Fr2CdBr2Cl2 in I4/mmm, No. 139 | r²SCAN+rVV10 | absolute value of eQV_zz/h at the bromine nucleus 131 MHz | highest-frequency Br NQR line 65.3 MHz | Cl-site V_zz 11.3 ×10²¹ V/m² | quadrupole asymmetry parameter for chlorine 0.11 | absolute value of eQV_zz/h at the chlorine nucleus 22.2 MHz | highest-frequency Cl NQR line 11.1 MHz
Ru5Pt in P-6m2, No. 187 | WC | near-Fermi-level density of states (DOS, window half-width ≈ 0.2 eV) 0.923 states/eV per atom
KSmTe2 in R-3m, No. 166, negative charge carriers (e⁻) | r²SCAN + SOC | Seebeck coefficient α for a doping density of 1e+18/cm³ at 900 K -675 uV/K | Seebeck coefficient α for a doping density of 1e+19/cm³ at 900 K -480 uV/K | Seebeck coefficient α for a doping density of 1e+20/cm³ at 900 K -285 uV/K | Seebeck coefficient α for a doping density of 1e+21/cm³ at 900 K -117 uV/K
Sr11Cd6Sb12 in C2/m, No. 12 | hybrid DFT (HSE06) | computed E_g 0.78 eV